Computed values

crystal	symmetry	system	functional	remark	reciprocal of the direction-averaged inverse hole effective mass [m_0]
NaLiPbGeBr3Cl3	R3	1 + 1 superlattice	PBEsol+D3	-	2.250
Al2GaBAs4	Pmm2	-	r2SCAN+rVV10	-	0.208
CdMg4S6Zn	P2/m	at 8 GPa	r²SCAN	-	0.728
AsCaLi	P-6m2	-	PBEsol	doubtful: the gap is so narrow that the bands may be inverted	0.716
ordered KSn2Se0.5S3.5	P1	-	r²SCAN	doubtful	2.607
C9H6AuClN3PS3	P-1	at 6 GPa	LDA	-	1.403
O6ScSn2Ta	P4/mmm	-	r²SCAN	doubtful	0.432
BrClH2Na4O2	Pm	-	PBEsol	doubtful	1.145